Calculated properties

DFT (r2SCAN) gives HfVSb [I4/mmm] a distance to the convex hull of 12 meV per atom, an E$_{coh}$ per atom of 4.95 eV/atom, a DOS(E$_F$) of 0.49 per eV per atom, a bare Sommerfeld coefficient of 3.48 mJ/(mol K²), a theoretical density of 10.06 g/cm^3 and a formation energy per atom including spin-orbit coupling of -0.427 eV/atom.

PBEsol+DMFT gives Hf3PdCu2Zn3 [P-62m] a Sommerfeld constant of 12.672 mJ/(mol K²).

DFT (r2SCAN) predicts that AlZn$_2$Ta [P4/mmm] has a distance to the convex hull of 43 meV per atom, an E$_{coh}$ per atom of 3.83 eV/atom, a DOS(E$_F$) of 0.20 per eV per atom, a bare Sommerfeld coefficient of 1.88 mJ/(mol K²), a theoretical density of 9.43 g/cm^3 and a formation energy per atom including spin-orbit coupling of -0.208 eV/atom.

r2SCAN, harmonic gives Zr$_3$SiO$_8$ [I-42m] a band-edge frequency ratio f$_{upper}$/f$_{lower}$ of the first phononic bandgap calculated with r2SCAN (1 if no gap exists) of 1.03, a ZPVE (r²SCAN) of 78.6 meV per atom and a vib. entropy (298 K, r2SCAN) of 191 J/(mol K).

r2SCAN+U predicts that W$_2$CrLiO$_8$ [C2/c] has a vibrational contribution to the entropy at 50 K of 11 J/(mol K), a vibrational contribution to the entropy at 100 K of 42 J/(mol K), a vibrational contribution to the entropy at 200 K of 125 J/(mol K), a vibrational contribution to the entropy at 298 K of 200 J/(mol K), a vibrational contribution to the entropy at 600 K of 373 J/(mol K) and a vibrational contribution to the entropy at 1000 K of 517 J/(mol K).

r2SCAN+rVV10 predicts that BiAg$_5$Te$_6$ [C2/m] has a distance to the convex hull of 47 meV per atom, an E$_{coh}$ per atom of 2.84 eV/atom, a DOS(E$_F$) of 0.53 per eV per atom, a bare Sommerfeld coefficient of 15.1 mJ/(mol K²), a theoretical density of 8.15 g/cm^3 and a formation energy per atom including spin-orbit coupling of -0.047 eV/atom.

r2SCAN+rVV10 gives NaCl-type YSb a constant-volume heat capacity (Cv, 50 K) of 19.8 J/(mol K), a constant-volume heat capacity (Cv, 100 K) of 37.6 J/(mol K), a constant-volume heat capacity (Cv, 200 K) of 46.4 J/(mol K), a constant-volume heat capacity (Cv, 298 K) of 48.2 J/(mol K), a constant-volume heat capacity (Cv, 600 K) of 49.4 J/(mol K) and a constant-volume heat capacity (Cv, 1000 K) of 49.8 J/(mol K).

DFT (PBEsol) predicts that InCu$_4$Ca [F-43m] has a wavenumber of the lowest-lying optical phonon at the Brillouin zone centre (negative if imaginary) of 105.6 cm^-1, a mean coefficient of linear thermal expansion at room temperature of 17.10 ×10⁻⁶ K⁻¹, a mean Gruneisen parameter ⟨γ⟩ (300 K) of 1.929, a C$_P$(T = 300 K) of 148.92 J/(mol K) and an entropy at 298.15 K of 215.64 J/(mol K).

PBEsol+DMFT predicts that NbSTe [F-43m] has a Sommerfeld constant of 9.519 mJ/(mol K²).

PBEsol+DMFT gives MgLaNi2P2 [P-3m1] (-1.5% biaxial strain in the (11-20) plane, other dimensions held) a Sommerfeld constant of 7.620 mJ/(mol K²).

DFT (r2SCAN) predicts that IrTi$_3$C [Imma] has a distance to the convex hull of 45 meV per atom, an E$_{coh}$ per atom of 6.60 eV/atom, a DOS(E$_F$) of 0.63 per eV per atom, a bare Sommerfeld coefficient of 7.50 mJ/(mol K²), a theoretical density of 8.21 g/cm^3 and a formation energy per atom including spin-orbit coupling of -0.842 eV/atom.

DFT (r2SCAN) gives Zn$_{10}$Cu$_2$Mg [Fmmm] a distance to the convex hull of 38 meV per atom, an E$_{coh}$ per atom of 1.92 eV/atom, a DOS(E$_F$) of 0.30 per eV per atom, a bare Sommerfeld coefficient of 9.1 mJ/(mol K²) and a theoretical density of 7.14 g/cm^3.

r2SCAN+U predicts that IrCr$_2$FeO$_8$ [Cmmm] has a distance to the convex hull of 40 meV per atom, a DOS(E$_F$) of 0.43 per eV per atom, a bare Sommerfeld coefficient of 12.2 mJ/(mol K²), a theoretical density of 6.62 g/cm^3 and a formation energy per atom including spin-orbit coupling of -1.648 eV/atom.

r2SCAN+DMFT at 600 K with a fixed double counting gives Ti2Ni [I4/mmm] a magnetic-ion character at the poorer band edge in DMFT, set to 0 if gapless or if a wide band determines the gap of 0.00 % and an electronic heat capacity coefficient by DMFT of 5.61 mJ/(mol K²).

DFT (PBEsol) predicts that MoTa [Fd-3m] has a wavenumber of the lowest-lying optical phonon at the Brillouin zone centre (negative if imaginary) of 179.9 cm^-1, a mean coefficient of linear thermal expansion at room temperature of 5.647 ×10⁻⁶ K⁻¹, a mean Gruneisen parameter ⟨γ⟩ (300 K) of 1.702, a C$_P$(T = 300 K) of 48.48 J/(mol K) and an entropy at 298.15 K of 64.80 J/(mol K).

PBEsol+DMFT predicts that In$_2$CoPd [Fm-3m] has a Sommerfeld constant of 22.152 mJ/(mol K²).

PBEsol+DMFT predicts that Cd$_{12}$Mo [Im-3] has a Sommerfeld constant of 9.09 mJ/(mol K²).

r2SCAN+rVV10 predicts that CrTl$_3$Se$_4$ [I-43m] has a distance to the convex hull of 90 meV per atom, an E$_{coh}$ per atom of 3.16 eV/atom, a DOS(E$_F$) of 0.18 per eV per atom, a bare Sommerfeld coefficient of 3.28 mJ/(mol K²), a theoretical density of 7.24 g/cm^3 and a formation energy per atom including spin-orbit coupling of -0.407 eV/atom.

DFT (r2SCAN) predicts that BiAuAs [P3m1] has a distance to the convex hull of 84 meV per atom, an E$_{coh}$ per atom of 2.80 eV/atom, a DOS(E$_F$) of 0.48 per eV per atom, a bare Sommerfeld coefficient of 3.42 mJ/(mol K²), a theoretical density of 11.3 g/cm^3 and a formation energy per atom including spin-orbit coupling of 0.066 eV/atom.

r2SCAN, harmonic, at constant volume predicts that MnNi4Ga3 [R-3m] has a C$_V$(298 K) from r2SCAN harmonic phonons of 188.0 J/(mol K).

DFT (r2SCAN) predicts that ZnTiNb2O8 [P2] has a constant-volume heat capacity (Cv, 50 K) of 29 J/(mol K), a constant-volume heat capacity (Cv, 100 K) of 88 J/(mol K), a constant-volume heat capacity (Cv, 200 K) of 178 J/(mol K), a constant-volume heat capacity (Cv, 298 K) of 226 J/(mol K), a constant-volume heat capacity (Cv, 600 K) of 276 J/(mol K) and a constant-volume heat capacity (Cv, 1000 K) of 290 J/(mol K).

PBEsol+DMFT gives FeNiSi2 [P4/mmm] a Sommerfeld constant of 9.336 mJ/(mol K²).

r2SCAN, harmonic predicts that AlGe [P-1] has a band-edge frequency ratio f$_{upper}$/f$_{lower}$ of the first phononic bandgap calculated with r2SCAN (1 if no gap exists) of 1.21, a ZPVE (r²SCAN) of 37.7 meV per atom and a vib. entropy (298 K, r2SCAN) of 62.6 J/(mol K).

r2SCAN, harmonic, at constant volume gives CoAlO3 [R3c] a C$_V$(298 K) from r2SCAN harmonic phonons of 79.5 J/(mol K).

DFT (r2SCAN) predicts that SnCo$_4$Ti$_3$ [P4/mmm] has a distance to the convex hull of 16 meV per atom, an E$_{coh}$ per atom of 4.91 eV/atom, a DOS(E$_F$) of 0.39 per eV per atom, a bare Sommerfeld coefficient of 7.44 mJ/(mol K²), a theoretical density of 7.55 g/cm^3 and a formation energy per atom including spin-orbit coupling of -0.379 eV/atom.

PBEsol+DMFT predicts that MoV$_3$N$_2$ [P3m1] has a Sommerfeld constant of 11.694 mJ/(mol K²).

r2SCAN+rVV10, harmonic predicts that Ag2MgSiS4 [Pc] has a band-edge frequency ratio f$_{upper}$/f$_{lower}$ of the first phononic bandgap calculated with r2SCAN (1 if no gap exists) of 1.32, a ZPVE (r²SCAN) of 42.4 meV per atom and a vib. entropy (298 K, r2SCAN) of 256.0 J/(mol K).

DFT (r2SCAN) gives MnKN$_2$ [Cmce] a distance to the convex hull of 22 meV per atom, an E$_{coh}$ per atom of 3.79 eV/atom, a DOS(E$_F$) of 0.20 per eV per atom, a bare Sommerfeld coefficient of 1.84 mJ/(mol K²) and a theoretical density of 3.23 g/cm^3.

r2SCAN+rVV10 gives a-As$_{19}$Sb$_5$Se$_{58}$Si$_{18}$ (remark: a learned potential made the glass) a S$_{vib}$ at room temperature of 4.57 k_B per atom and an energy of zero-point motion of 33.4 meV per atom.

DFT (r2SCAN) predicts that Mg2Ni5CuB2 [P4/mbm] has a distance to the convex hull of 32 meV per atom, an E$_{coh}$ per atom of 4.58 eV/atom, a DOS(E$_F$) of 0.31 per eV per atom, a bare Sommerfeld coefficient of 7.2 mJ/(mol K²) and a theoretical density of 6.66 g/cm^3.

DFT (r2SCAN) gives AuCu3-type Sn$_3$La a constant-volume heat capacity (Cv, 50 K) of 63.6 J/(mol K), a constant-volume heat capacity (Cv, 100 K) of 87.6 J/(mol K), a constant-volume heat capacity (Cv, 200 K) of 96.4 J/(mol K), a constant-volume heat capacity (Cv, 298 K) of 98.4 J/(mol K), a constant-volume heat capacity (Cv, 600 K) of 99.2 J/(mol K) and a constant-volume heat capacity (Cv, 1000 K) of 99.6 J/(mol K).

DFT (r2SCAN) gives V$_2$CdO$_6$ [C2/m] a constant-volume heat capacity (Cv, 50 K) of 32.4 J/(mol K), a constant-volume heat capacity (Cv, 100 K) of 75.6 J/(mol K), a constant-volume heat capacity (Cv, 200 K) of 133.2 J/(mol K), a constant-volume heat capacity (Cv, 298 K) of 164.7 J/(mol K), a constant-volume heat capacity (Cv, 600 K) of 203.4 J/(mol K) and a constant-volume heat capacity (Cv, 1000 K) of 216.0 J/(mol K).